Calculated properties

orthorhombic ScTaCo2Sb2 (Pmn2_1); HSE06 + spin-orbit coupling; σ_aa/τ at zero doping and T = 600 K 9.5e-05 ×10¹⁸ per Ω m s; σ_aa/τ at zero doping and T = 900 K 0.0088 ×10¹⁸ per Ω m s; undoped electrical conductivity over relaxation time along the b axis at 600 K 2.3e-05 ×10¹⁸ per Ω m s; undoped electrical conductivity over relaxation time along the b axis at 900 K 0.0027 ×10¹⁸ per Ω m s; intrinsic c-axis conductivity per unit relaxation time (σ_c/τ) at T = 600 K 7.5e-05 ×10¹⁸ per Ω m s; intrinsic c-axis conductivity per unit relaxation time (σ_c/τ) at T = 900 K 0.0073 ×10¹⁸ per Ω m s
AlGeP (P3m1); HSE06 + spin-orbit coupling; intrinsic electrical conductivity divided by the relaxation time at 600 K 6.9e-05 ×10¹⁸ per Ω m s; intrinsic electrical conductivity divided by the relaxation time at 900 K 0.0061 ×10¹⁸ per Ω m s
tetragonal SrSnTa2O7 (I-4m2); r2SCAN + spin-orbit coupling (remark: The undoped crystal's own electrons and holes change the coefficient by 10 μV/K or more up to 10¹⁸ per cm³ at 600 K and up to 10¹⁹ at 900 K, and the second set's often at heavier doping and lower temperature too. Those values, of which some even have their sign reversed, hang on the gap, and on giving electrons and holes the same relaxation time. r2SCAN usually makes a gap too narrow. HSE06 gives these bands a gap of 1.33 eV); σ_aa/τ at zero doping and T = 600 K 0.010 ×10¹⁸ per Ω m s; σ_aa/τ at zero doping and T = 900 K 0.17 ×10¹⁸ per Ω m s; intrinsic c-axis conductivity per unit relaxation time (σ_c/τ) at T = 600 K 3.5e-06 ×10¹⁸ per Ω m s; intrinsic c-axis conductivity per unit relaxation time (σ_c/τ) at T = 900 K 5.3e-05 ×10¹⁸ per Ω m s
tetragonal Ba3Zr2S7 (I4/mmm); r2SCAN + spin-orbit coupling (remark: The undoped crystal's own electrons and holes change the coefficient by 10 μV/K or more up to 10¹⁸ per cm³ at 600 K and up to 10¹⁹ at 900 K, and the second set's often at heavier doping and lower temperature too. Those values, of which some even have their sign reversed, hang on the gap, and on giving electrons and holes the same relaxation time. r2SCAN usually makes a gap too narrow. HSE06 gives these bands a gap of 1.24 eV); intrinsic electrical conductivity divided by the relaxation time at 600 K 0.0052 ×10¹⁸ per Ω m s; intrinsic electrical conductivity divided by the relaxation time at 900 K 0.12 ×10¹⁸ per Ω m s
trigonal strontium metavanadate (P-31m); r2SCAN + spin-orbit coupling; intrinsic electrical conductivity divided by the relaxation time at 900 K 0.00013 ×10¹⁸ per Ω m s
tetragonal SrSbSe2F (P4/nmm); HSE06 + spin-orbit coupling; σ_aa/τ at zero doping and T = 300 K 4.3 ×10¹⁸ per Ω m s; σ_aa/τ at zero doping and T = 600 K 12 ×10¹⁸ per Ω m s; σ_aa/τ at zero doping and T = 900 K 20 ×10¹⁸ per Ω m s
trigonal CdZnSeS (P3m1); r2SCAN + spin-orbit coupling (remark: The undoped crystal's own electrons and holes change the coefficient by 10 μV/K or more up to 10¹⁸ per cm³ at 900 K, and the second set's often at heavier doping and lower temperature too. Those values hang on the gap, and on giving electrons and holes the same relaxation time. r2SCAN usually makes a gap too narrow. HSE06 gives these bands a gap of 1.53 eV); intrinsic electrical conductivity divided by the relaxation time at 600 K 0.00015 ×10¹⁸ per Ω m s; intrinsic electrical conductivity divided by the relaxation time at 900 K 0.0080 ×10¹⁸ per Ω m s
orthorhombic copper gallium oxide (Pna2_1); r2SCAN + spin-orbit coupling (remark: The undoped crystal's own electrons and holes change the coefficient by 10 μV/K or more up to 10²⁰ per cm³ at 600 K and up to 10²¹ at 900 K, and the second set's often at heavier doping and lower temperature too. Those values, of which some even have their sign reversed, hang on the gap, and on giving electrons and holes the same relaxation time. r2SCAN usually makes a gap too narrow. HSE06 gives these bands a gap of 1.53 eV; The holes are so heavy that they may hop rather than move in bands, which the calculation assumes); σ_aa/τ at zero doping and T = 300 K 0.00024 ×10¹⁸ per Ω m s; σ_aa/τ at zero doping and T = 600 K 0.10 ×10¹⁸ per Ω m s; σ_aa/τ at zero doping and T = 900 K 0.93 ×10¹⁸ per Ω m s; undoped electrical conductivity over relaxation time along the b axis at room temperature 0.00064 ×10¹⁸ per Ω m s; undoped electrical conductivity over relaxation time along the b axis at 600 K 0.25 ×10¹⁸ per Ω m s; undoped electrical conductivity over relaxation time along the b axis at 900 K 2.0 ×10¹⁸ per Ω m s